Simulation summary

Within PBE0, Zn7SeTe6 (No. 160) is found to have a calculated maximum bandgap in the neighbourhood of the Fermi energy of 2.334 eV and a calculated electronic gap between occupied and empty levels of 2.334 eV.
A neutral titanium interstitial (Ti_i) in TiSnPtS6 (No. 8) (27-atom simulation cell) was studied in DFT-LDA, where its calculated maximum bandgap in the neighbourhood of the Fermi energy equals 0.622 eV and its calculated electronic gap between occupied and empty levels equals 0.067 eV.
Within DD-RSH-CAM, Mo substituting for Al in Sr2AlNbO6 (Fm-3m) (1 in 4) (remark: doubtful) is found to have a calculated maximum bandgap in the neighbourhood of the Fermi energy of 2.842 eV.
Within HSE, a strontium atom occupying a rubidium lattice site (Sr_Rb) in RbCN5O2 (No. 1) (substitution level 1/4) is found to have a calculated maximum bandgap in the neighbourhood of the Fermi energy of 2.610 eV, a calculated electronic gap between occupied and empty levels of 0.663 eV, a total magnetic moment per cell of 1 μB and a largest local magnetic moment (spin contribution) of 0.312 μB.
Mg3Cd2HgS6 (No. 156) was studied in GGA-PBEsol, where its calculated maximum bandgap in the neighbourhood of the Fermi energy equals 1.062 eV and its calculated electronic gap between occupied and empty levels equals 1.062 eV.